With r²SCAN, we obtain for orthorhombic AgInSbS₄ in #74 an elastic modulus c11 of 94.8 GPa, an elastic modulus c12 of 41.8 GPa, an elastic modulus c13 of 59.8 GPa, an elastic modulus c22 of 98.4 GPa, an elastic modulus c23 of 60.7 GPa and an elastic modulus c33 of 86.6 GPa.

With r²SCAN, we obtain for tetragonal Fe₂RuGaC in #123 a nearest-neighbour bond length d(Fe–C) of 1.91 Å, a nearest-neighbour bond length d(Ru–C) of 2.02 Å and a nearest-neighbour bond length d(Ru–Ga) of 2.70 Å.